Calculations on NaMnAs in P4/nmm (couplings: orders-hse06, transition: Néel, kelvin: 300) with HSE06 fit to orders, Monte Carlo (remark: classical, and 498 K with the quantum factor) yield a T_N from exchange constants fitted to HSE06 energies of spin configurations of 351 K.